First-principles data

MgHgZnTe3 [Cm] / HISS / unit cell volume (Z = 2) 385.3 Å³
Sc (scandium) [No. 225] / r2SCAN / conventional cell volume 100.3 Å³ / number of atoms in the cell 4
FePt₂Ni₈ [No. 12] / r2SCAN / unit cell volume (22 atoms) 255.9 Å³ / volume per atom 11.63 Å³
CsMgBi [P63/mmc] / r2SCAN / conventional cell volume 260.9 Å³ / number of formula units Z 2
Ag₃BiSe₄ [No. 121] / PET-OMat-S (machine-learned potential) / cell volume (16 atoms) 466.4 Å³
BiSbS₃ [No. 12] / r2SCAN / unit cell volume 549.0 Å³ / number of atoms in the cell 20
La2NiP [Pnma] / PBEsol / volume of the conventional unit cell 359.5 Å³ / number of atoms in the cell 16
Sc2Zr2Ti3MnP4 [Cmm2] / SevenNet-l3i5 (machine-learned potential) / unit cell volume (48 atoms) 775.0 Å³